First-principles data

TaNb$_{2}$N$_{5}$ (tantalum niobium nitride) in #36 was studied in DFT-r2SCAN, where its electron band mass equals 0.45 m₀.
Within DFT-PBEsol, KAlC2O6 in R-3 is found to have an electron band mass of 1.30 m₀.
Within r²SCAN+rVV10, SnI$_{4}$ (tin iodide) in #215 is found to have an electron band mass of 0.30 m₀.
Cd3HgZnS5 in R3m was studied in DFT-PBEsol, where its electron band mass equals 0.08 m₀.